Calculated properties

| crystal | symmetry | system | theory | ZPL (h⁺ capture at q = 0) [eV] | classical barrier ΔE_b for non-radiative hole capture in the 0 charge state [eV] |
|---|---|---|---|---|---|
| KTaS5 | No. 14 | Br substituting for S (Br_S), crystallographic site 4e, x/a = 0.45, y/b = 0.08, z/c = 0.05 | r2SCAN with HSE06 band edges | 1.29 | 0.01 |